Task: estimate the DFT (r2SCAN) result for Ru3PtAl4 (Pmmm, #47).
Answer: atomic volume 13.4 Å3/atom

Task: estimate the DFT (r2SCAN) result for Mg2Ta2Ir3 (R-3m, #166).
Answer: CIELAB lightness L* 74, color coordinate a* 1, CIELAB yellow-blue coordinate b* 5 and CIELAB chroma C* 5

Q: What does DFT (r2SCAN) give for LaMg2 (P6_3/mmc, #194)?
A: The shear modulus G is 17.3 GPa, the modulus of elasticity in tension is 44.7 GPa, the Poisson's ratio is 0.30, the D_calc is 3.66 g cm⁻³, the bulk modulus (K) is 36.4 GPa and the Ranganathan–Ostoja-Starzewski anisotropy index is 0.15.
In the lab, LaMg2 (Fd-3m) shows a density of 3.677 g/cm³.

Q: What does r²SCAN+rVV10 give for CsRb2GaAs2 (Ibam, #72)?
A: The 5p orbital population per Cs atom (occupied states) is 5.9, the occupied Cs 5p band center relative to the valence band maximum is -9.96 eV, the 4p orbital population per Rb atom (occupied states) is 6.0, the occupied Rb 4p band center relative to the valence band maximum is -12.16 eV, the 4s orbital population per Ga atom (occupied states) is 1.1 and the occupied Ga 4s band center relative to the valence band maximum is -6.07 eV.

Task: estimate the hybrid DFT (HSE06) result for TaNbCo2SiGe (I-4).
Answer: D_calc 9.282 g cm⁻³, avg. NN distance r_NN 2.407 angstrom, a-axis length 5.606 angstrom, c-axis lattice parameter 11.21 angstrom, average bond length from Si to its 4 closest atoms 2.405 angstrom and average bond length from Ge to its 4 closest atoms 2.451 angstrom

Task: estimate the DFT (r2SCAN) result for CaAgAs (P-62m).
Answer: λ at the reflectance dip 650 nm and reflectance at the local minimum of the reflection spectrum 36 %

Q: What does hybrid DFT (HSE06) give for GeBrCl (P-1, #2)?
A: The computed E_gap is 3.34 eV.

Task: estimate the rVV10 result for YGaI2Cl2 (P-1, #2) ((001) plane strained biaxially by +2%, remaining dimensions unchanged) (remark: doubtful).
Answer: m_e* 1.20 m0

Task: estimate the DFT (r2SCAN) result for Pr2Cu2O5 (Pbam, #55).
Answer: T_N (without 4f moments) 246 K, magnetic ordering temperature in the mean-field approximation with 4f moments omitted 414 K, paramagnetic Curie temperature θ_p with 4f moments omitted -234 K, magnon bandwidth W 375 meV, highest magnon speed 140 km/s and spin-wave velocity along the slowest direction 42 km/s

Q: What does DFT (r2SCAN) give for the (121) surface plane of sinhalite (MgAlBO4) (outermost layer a half-occupied layer of O, subsurface 3 O, from the bulk band edges)?
A: The surface IP is 8.22 eV.

Task: estimate the r²SCAN+U result for Sr2CoO4 (Cmce, #64).
Answer: elastic modulus c11 221 GPa, elastic modulus c12 76.6 GPa, elastic modulus c13 76.6 GPa, elastic modulus c22 201 GPa, elastic modulus c23 63.7 GPa and elastic modulus c33 201 GPa

Task: estimate the DFT (r2SCAN) result for olivine NaYbGeO4.
Answer: electron effective mass along b 17 m0

Task: estimate the DFT (r2SCAN) result for Ca2V2O7 (P-1, #2).
Answer: elastic modulus c45 -4.4 GPa, elastic modulus c46 -3.6 GPa and elastic modulus c56 0.0 GPa

Q: What does DFT (r2SCAN) give for ordered Mg0.5Zn4.5Ag (R-3m, #166)?
A: The atomic volume is 15.3 Å3/atom.

Q: What does DFT (r2SCAN) give for H on O's site in amorphous SrTiO3 (mean over sites, Fermi level at the valence band's top, against H2 molecules and O2 molecules) (remark: the same calculation in HSE06 failed its lab check; a learned potential made the glass)?
A: The defect formation energy E_f in the +1 charge state is 1.66 eV, the defect formation energy E_f in the 0 charge state is 4.94 eV and the defect formation energy E_f in the -1 charge state is 8.51 eV.

Q: What does DFT (r2SCAN) give for ZnGeN2 (P2_1/c, #14) (600 K)?
A: The lattice thermal conductivity is 17 W/m-K, the lattice thermal conductivity κ_pure of isotopically pure material is 17 W/m-K, the κ_L at 100 nm grain size is 7.4 W/m-K, the lattice component of thermal diffusivity is 5.4 mm²/s, the isochoric heat capacity Cv is 3.14 MJ/(m³ K) and the C_v-weighted anharmonic phonon linewidth as % of frequency is 1.9.

Task: estimate the DFT (r2SCAN) result for Au4In3Sn2Sb (P3m1, #156).
Answer: a-axis length 4.547 angstrom, c-axis lattice parameter 13.33 angstrom, D_calc 10.38 g cm⁻³ and avg. NN distance r_NN 2.824 angstrom

Q: What does DFT (r2SCAN) give for KIn2F7 (Immm, #71)?
A: The m_e* is 0.51 m0.

Task: estimate the r²SCAN+rVV10 result for H2SeO4 (P2_12_12_1, #19).
Answer: bulk modulus divided by modulus of rigidity 1.33, longitudinal speed of sound 3.59 km/s, v_t 2.20 km/s, mean sound velocity v_m 2.43 km/s, characteristic Debye temperature Θ 327 K and minimum lattice thermal conductivity κ_min 0.91 W/m-K

Task: estimate the DFT (r2SCAN) result for Na2SnCl4F2 (C2/m, #12).
Answer: D_calc 2.987 g cm⁻³, avg. NN distance r_NN 2.257 angstrom, a-axis length 5.832 angstrom, b 11.91 angstrom, c-axis lattice parameter 5.641 angstrom and interaxial angle β in the conventional cell 102.3 deg

Q: What does hybrid DFT (HSE06) give for Cs2Y2PuS6 (C2/m, #12)?
A: The computed E_gap is 2.18 eV.

Task: estimate the r²SCAN + SOC result for Co2VGa (Fm-3m, #225).
Answer: μ₀M_spin 0.50 T
When Co2VGa (Fm-3m) is measured, the saturation moment per atom is 0.487 μB (L2_1).

Task: estimate the r²SCAN+rVV10 result for Bi4V2O11 (P1, #1).
Answer: energy above the convex hull 100 meV/atom, cohesion energy 4.86 eV atom⁻¹, D_calc 6.43 g cm⁻³ and heat of formation with spin-orbit effects included -1.726 eV atom⁻¹

Task: estimate the r²SCAN with HSE06 band edges result for Na_Sr in Sr2Sn (Pnma, #62) (4c site at fractional coordinates (0.15, 0.25, 0.57), growth optimized for forming this defect).
Answer: E_form at the VBM (q = 0) 0.42 eV and E_form at the VBM (q = -1) 0.44 eV